Computed values

According to HSE06+D3, 1T-tin(IV) selenide [P3̄m1, no. 164] (+3.38% shear, axes [112̄0] and [0001]) has a lowest ω_opt(Γ) (< 0 if imaginary) of 117.5 1/cm.